TiPdCu (space group No. 62) was studied in r²SCAN, where its closest Cu–Cu contact distance equals 2.51 Å and its minimum titanium–palladium bond distance d_min equals 2.60 Å.
CoTe5 (space group No. 10) was studied in BEEF-vdW (remark: doubtful), where its min. optical phonon freq. at Γ (imag. as negative) equals -31.98 cm-1.
Within r2SCAN+rVV10, amorphous Sb40S50Te10 (remark: a learned potential made the glass) is found to have an ion-clamped dielectric constant of 9.59 and a total static dielectric constant of 29.4.
Fr4Au4SeS3 (space group No. 44) was studied in HSE06 (remark: doubtful: it includes the strain energy of another functional's geometry), where its mixing enthalpy with respect to Cmcm FrAuSe and Cmcm FrAuS equals 1.361 meV per atom.
Measurements on CuInSe2 (I-42d) find an electron mass of 0.09 m_e (n-type). Within OFR2, copper indium diselenide (CuInSe2) (space group No. 121) is found to have a CBM effective mass of 0.25 m₀.
Zr3Ni2PtAl3 (space group No. 189) was studied in r²SCAN, where its spectral reflectance R(λ) at 450 nm equals 52 %, its spectral reflectance R(λ) at 550 nm equals 54 %, its spectral reflectance R(λ) at 633 nm equals 54 % and its spectral reflectance R(λ) at 650 nm equals 54 %.
Within r2SCAN+SOC, mobile electrons in MgTa2S4 (space group No. 44) (remark: The undoped crystal's own electrons and holes change the coefficient by 10 μV/K or more up to 10¹⁸ per cm³ at 300 K, up to 10¹⁹ at 600 K and up to 10²⁰ at 900 K, and the second set's often at heavier doping and lower temperature too. Those values hang on the gap, and on giving electrons and holes the same relaxation time. r2SCAN usually makes a gap too narrow. HSE06 gives these bands a gap of 0.48 eV) is found to have a highest power factor normalised by the relaxation time at 300 K with a Seebeck coefficient of magnitude no less than 100 microvolts per K of 16 ×10¹⁰ W/(m K² s).
Within LDA, a (0001) slab of Pd2Sn3 (space group No. 194) (13.0 Å film) is found to have an E_surf of 0.99 J/m².